According to r²SCAN, monoclinic cesium dihydrogen phosphite (CsH2PO3) (P2_1/c, #14) has an electrons per atom (filled shells, Cs 5p) of 6.0, a band centre from the valence band top (filled shells, Cs 5p) of -5.50 eV, an electrons per atom (filled shells, H 1s) of 0.7, a band centre from the valence band top (filled shells, H 1s) of -4.32 eV, an electrons per atom (filled shells, P 3p) of 1.5 and a band centre from the valence band top (filled shells, P 3p) of -4.76 eV.
At the r²SCAN level, the amorphous Ta0.6Ti0.4O1.97N0.22–4H-SiC interface (remark: a learned potential made the glass) shows an insulator density of 5.887 g/cm³ and an insulator's optical permittivity of 4.586.